Compound	Space group	Case	Theory	Result
NiAuBi	F-43m	-	r²SCAN	unscreened plasma energy of free electrons 6.27 eV; lowest plasmon 12.98 eV; plasmonic quality −ε1/ε2 at 633 nm 0.18; sunlight absorbed by an opaque piece 34 %; daylight through a 10 nm film 19 %; mean interband ε2 from 800 to 2500 nm 31
trigonal CsTmMnBr6	P312	-	r²SCAN+U+rVV10	energy of formation -1.82 eV/atom
monoclinic CuNiF4	P21/c	-	r²SCAN+U	vibrational free energy (50 K) 52 meV/atom; vibrational free energy (100 K) 50 meV/atom; vibrational free energy (200 K) 39 meV/atom; vibrational free energy (298 K) 19 meV/atom; vibrational free energy (600 K) -80 meV/atom; vibrational free energy (1000 K) -270 meV/atom
HfZr2C3	P-3m1	-	r²SCAN	mean Bader basin volume (Hf) 11.3 Å³; mean Bader basin volume (Zr) 11.4 Å³; mean Bader basin volume (C) 14.4 Å³
cubic Ba2YVO6	Fm-3m	-	r²SCAN shifted to the HSE06 gap	onset of direct absorption at 10 per μm 3.36 eV; direct absorption at 589 nm 0.00 per μm; efficiency of an ideal solar cell 0.5 μm thick by direct absorption 3.2 %
tetragonal Ir5Ag	P4/mmm	-	HSE	theoretical band gap 0.00 eV
PbSe(110)/NbO2(100) interface	-	-	r²SCAN+rVV10 with HSE06 band edges	valence offset (film less substrate) 0.13 eV
hexagonal CaMg6Zn6	P6/mmm	neutral Ca_Zn center, cell size N_atoms = 39	r²SCAN+D3(BJ)	density of states within about 0.4 eV of the Fermi level 0.313 states/eV per atom
monoclinic Ba2Al2Ge2P	C2/m	-	r²SCAN	states at the Fermi level 0.55 per eV per atom
TlInGa2I8	I-4m2	-	r²SCAN+rVV10	theoretical band gap 2.13 eV
tetragonal Hf2MnPd9	P4/mmm	-	r²SCAN	volume 15.5 Å³/atom
tetragonal Rb2In2PbSn	P4mm	-	r²SCAN	theoretical band gap 0.00 eV
orthorhombic CsNdHgTe3	Cmcm	-	r²SCAN+rVV10	electron density of states mass 0.30 m_e; effective density of conduction states at 300 K 4.1e+18 per cm³; distance to the next conduction band 0.44 eV; hole mass 0.45 m_e; hole density of states mass 0.67 m_e; effective density of valence states at 300 K 1.4e+19 per cm³
orthorhombic Y2Ni2Au	Cmmm	(010) facet, Au-terminated, with Y beneath and, on the other side, Y-terminated, with Ni beneath	r²SCAN	mean surface energy 1.22 J/m²; mean tensile surface stress averaged over directions 0.2 N/m
hexagonal Mg15Sb	P-6m2	-	r²SCAN	bulk modulus 41 GPa
rhombohedral Ba3ZnPtO6	R-3c	-	r²SCAN	quadrupole coupling size (Zn) 12.0 MHz; highest NQR line (Zn) 3.59 MHz; field gradient Vzz (O) 10.4 ×10²¹ V/m²; field gradient's asymmetry (O) 0.46; quadrupole coupling size (O) 6.44 MHz; highest NQR line (O) 1.86 MHz